First-principles data

Within r2SCAN, Zr$_{2}$PtGe (space group P2$_{1}$/m) is found to have a unit cell volume of 155.3 Å³ and a number of atoms in the cell of 8.

Within PET-OMAD-S (machine-learned potential), InGaAs$_{2}$ (space group P3m1) is found to have a conventional cell volume of 306.0 Å³ and a number of atoms in the cell of 12.

CrSeO$_{6}$ (space group Pmma) was studied in PET-OMat-S (machine-learned potential), where its volume of the conventional unit cell (Z = 2) equals 255.0 Å³.

Pt$_{4}$Cu$_{2}$InGa (space group I4/mmm) was studied in PBEsol, where its unit cell volume equals 232.8 Å³ and its number of atoms in the cell equals 16.

Within r2SCAN, MgAu2O4 (space group C2/c) is found to have a unit cell volume of 333.8 Å³ and a number of formula units Z of 4.

Within BEEF-vdW, Ni$_{2}$In (space group Fd$\bar{3}$m) is found to have a unit cell volume of 345.2 Å³ and a number of formula units Z of 8.

Within PBEsol, Pb$_{2}$ZnS$_{3}$ (space group Cmcm) is found to have a unit cell volume of 548.3 Å³ and a number of atoms in the cell of 24.

Within r2SCAN, Sc$_{8}$RuGa$_{2}$ (space group C2/m) is found to have a volume of the unit cell of 463.1 Å³, a number of atoms in the cell of 22 and a volume per atom of 21.05 Å³.

GaAlN$_{2}$ (space group P3m1) was studied in PET-MAD-S 1.6+D3(BJ) (machine-learned potential), where its unit cell volume (8 atoms) equals 86.38 Å³.

Within MACE-MPA-0 (machine-learned potential), SrCuO$_{2}$ (space group Cmmm) is found to have a cell volume of 234.1 Å³ and a number of atoms in the cell of 16.

Within r2SCAN+rVV10, Ba$_{2}$FeS$_{3}$ (space group Pnma) is found to have a cell volume of 630.0 Å³, a number of atoms in the cell of 24 and a volume per atom of 26.25 Å³.

Sr2Pt2Si5Ge (space group Amm2) was studied in HSEsol, where its unit cell volume (20 atoms) equals 366.1 Å³.

Within r2SCAN+rVV10, In$_{2}$AsN (space group P2$_{1}$) is found to have a unit cell volume (Z = 20) of 1737 Å³ and a volume per atom of 21.71 Å³.

C15 MgZn2 (space group Fd-3m) was studied in revPBE, where its unit cell volume (Z = 8) equals 408.4 Å³ and its volume per atom equals 17.02 Å³.

Within PBEsol, CuAu-type CuInSe$_{2}$ is found to have a unit cell volume of 96.56 Å³ and a number of formula units Z of 1.

Within r2SCAN+D4, ScSI (space group Pmmn) is found to have a volume of the conventional unit cell (Z = 2) of 179.8 Å³ and a volume per atom of 29.96 Å³.

α-NaMnO$_{2}$ (space group C2/m) was studied in r2SCAN+U, where its volume of the conventional unit cell (8 atoms) equals 86.32 Å³.

Within PET-OMat-S (machine-learned potential), Sn$_{2}$CGe (space group R3m) is found to have a unit cell volume (hexagonal axes) of 273.8 Å³ and a number of formula units Z of 3.

LiZn$_{2}$ScO$_{4}$ (space group Aem2) was studied in rigid-ion Morse (force field) (remark: doubtful: it relaxed to a cell whose proportions differ from the given one's by over 8%), where its unit cell volume equals 387.9 Å³ and its number of formula units Z equals 4.

Within BEEF-vdW, Na3As-type K$_{3}$As is found to have a conventional cell volume of 320.1 Å³ and a number of formula units Z of 2.

Within r2SCAN+rVV10, BaMg$_{2}$Ag$_{3}$ (space group P4/mmm) is found to have a unit cell volume of 131.4 Å³ and a number of atoms in the cell of 6.

PbCu3Te2Se2 (space group Fmm2) was studied in PBEsol, where its unit cell volume equals 799.8 Å³ and its number of atoms in the cell equals 32.

IrSi (space group P2$_{1}$3) was studied in PET-OMat-S (machine-learned potential), where its unit cell volume equals 109.0 Å³ and its number of formula units Z equals 4.

HfTiCu (space group I4mm) was studied in PET-OMat-S (machine-learned potential), where its unit-cell volume (Z = 2) equals 102.4 Å³.

BC8 Si was studied in HSE06, where its unit cell volume (16 atoms) equals 289.6 Å³.

Ti$_{3}$SnC (space group Pm$\bar{3}$m) was studied in r2SCAN, where its volume of the conventional unit cell equals 75.90 Å³ and its number of formula units Z equals 1.

Pd$_{2}$VTe$_{3}$ (space group P2$_{1}$/m) was studied in r2SCAN+rVV10, where its volume of the conventional unit cell equals 284.5 Å³, its number of atoms in the cell equals 12 and its volume per atom equals 23.71 Å³.

Within r2SCAN, NbCuAl (space group Amm2) is found to have a volume of the conventional unit cell (24 atoms) of 349.0 Å³ and a volume per atom of 14.54 Å³.

Sc3Mg8Al (space group P-3m1) was studied in r2SCAN, where its unit-cell volume equals 535.9 Å³ and its number of atoms in the cell equals 24.

Within r2SCAN+rVV10, NaMnSe$_{2}$ (space group P3m1) is found to have a volume of the unit cell of 97.88 Å³ and a number of formula units Z of 1.

Within PET-OMAD-S (machine-learned potential), TaTe4 (space group P4/mcc) is found to have a unit cell volume (Z = 2) of 288.4 Å³.

Li$_{6}$CoAs$_{2}$ (space group P$\bar{6}$2m) was studied in PET-OMat-S (machine-learned potential), where its unit cell volume (Z = 1) equals 132.9 Å³.